crystal, symmetry, method, result
Zn2Ta2NF11, P4/mmm, hybrid DFT (HSE06), unit cell volume (16 atoms) 255.8 Å³
La4RuSi5O18, P1, PBE0, unit-cell volume 399.0 Å³; number of formula units Z 1; volume per atom 14.25 Å³
MgAuB4, P6/mmm, MACE-MPA-0 (machine-learned potential), unit cell volume 58.60 Å³; number of formula units Z 1
Y2ThGe2Te, Pmmn, DFT (r2SCAN), conventional cell volume (12 atoms) 311.4 Å³
K47Mg8Cd2I63, Pmm2, r2SCAN+rVV10, volume of the unit cell 5351 Å³; number of atoms in the cell 120; volume per atom 44.59 Å³
Ti2TaSi6, C222, r2SCAN+D3(BJ), volume of the unit cell (Z = 2) 249.6 Å³; volume per atom 13.87 Å³
LuNi, Pnma, vdW-DF-cx, cell volume V 144.2 Å³; number of formula units Z 4; volume per atom 18.03 Å³
FeIr2Al3, P4/mmm, DFT (PBEsol), conventional cell volume (6 atoms) 76.15 Å³
nickel metavanadate, P2_1/c, r2SCANh, volume of the conventional unit cell (Z = 2) 181.3 Å³
TiHfN2, R-3m, DFT (PBEsol), "unit-cell volume (hexagonal axes, 12 atoms) 125.4 Å³; volume per atom 10.45 Å³"
NaAlS2, I-42d, DFT (PBEsol), unit cell volume (16 atoms) 355.8 Å³
La3Pt8Ga3, C2/m, DFT (r2SCAN), unit cell volume (Z = 2) 547.7 Å³; volume per atom 19.56 Å³
La3As2S, Immm, GAM, volume of the unit cell (Z = 2) 353.5 Å³
ZrPd5, Cmmm, hybrid DFT (HSE06), unit cell volume 188.0 Å³; number of formula units Z 2
SbOF3, P4_2/mnm, r2SCAN+D4, volume of the conventional unit cell (20 atoms) 266.8 Å³
Ti3Ge, Pm-3n, DFT (PBEsol), cell volume 124.0 Å³; number of atoms in the cell 8
YPt2Sn2, I4/mmm, DFT (r2SCAN), cell volume (10 atoms) 223.2 Å³; volume per atom 22.32 Å³
Co6Fe3AlIn2, Immm, MACE-MPA-0 (machine-learned potential), conventional cell volume (24 atoms) 306.6 Å³; volume per atom 12.78 Å³
TiCrP, P-62m, DFT (LDA), cell volume V 108.7 Å³; number of formula units Z 3
Ni3Sb, Pm-3m, DFT (PBEsol), unit cell volume 49.81 Å³; number of atoms in the cell 4; volume per atom 12.45 Å³
MgZn4STe4, I-4m2, vdW-DF3-opt1, unit-cell volume (20 atoms) 543.4 Å³; volume per atom 27.17 Å³
Zn2SeTe, Pmn2_1, DFT (PBEsol), volume of the conventional unit cell 200.7 Å³; number of formula units Z 2
ZnAl4Sb4S, R3m, HISS, unit cell volume (hexagonal axes) 819.9 Å³; number of formula units Z 3
hexagonal LaBr3, P63/m, DFT (r2SCAN), volume of the unit cell (Z = 2) 254.7 Å³
NiRh2, Immm, DFT (r2SCAN), cell volume (6 atoms) 77.04 Å³
Ge3Si6C, Cm, hybrid DFT (HSE06), volume of the unit cell 374.9 Å³; number of atoms in the cell 20; volume per atom 18.74 Å³
CuCNTe, R3m, MACE-MPA-0 (machine-learned potential), "unit cell volume (hexagonal axes, 12 atoms) 286.7 Å³"
Zr3Cu2Zn, Fd-3m, DFT (r2SCAN), unit cell volume 1668 Å³; number of formula units Z 16
BaSrOTe, P4/nmm, r2SCAN+rVV10, unit-cell volume (8 atoms) 233.8 Å³; volume per atom 29.22 Å³
antimony sulfide, C2/m, PBE+D4, unit cell volume (Z = 4) 475.6 Å³
RuCu2Al2, P3m1, hybrid DFT (HSE06), unit-cell volume 72.75 Å³; number of atoms in the cell 5
rock-salt yttrium arsenide, Fm-3m, PW91, unit cell volume 197.4 Å³; number of atoms in the cell 8; volume per atom 24.67 Å³